Calculated properties

Formula; Space group; Method; Mean density of states in a window of roughly ±0.2 eV centred on EF [states/eV per atom]; Spin polarization near the Fermi level [%]; Largest on-site spin moment [μ_B]; Magnetocrystalline anisotropy per atom (positive favours an easy axis over an easy plane) [meV/atom]; Magnetocrystalline anisotropy energy density (positive for an easy axis) [MJ/m³]; mL (most magnetic element) [μ_B]
Al3Fe2Mn; Cmmm; PBEsol; 0.874; -65.80; 2.291; -0.012; -0.167; 0.033